Computed values

According to DFT (LDA), orthorhombic Al2SeS (space group Pmn21) (remark: doubtful: it relaxed to a cell whose proportions differ from the given one's by over 8%) has a unit cell volume of 184.3 Å³ and a number of formula units Z of 2. According to DFT-HSE06, ScAgGa2 (space group P4/mmm) has a unit cell volume (4 atoms) of 71.19 Å³ and a volume per atom of 17.80 Å³. At the PET-MAD-S 1.6+D3(BJ) (machine-learned potential) level, orthorhombic WLa2N4 (space group Fddd) shows a unit cell volume of 940.8 Å³ and a number of atoms in the cell of 56. According to DFT-PBE, Zn2AlPS2 (space group R3m) has a unit cell volume (hexagonal axes, 18 atoms) of 367.4 Å³.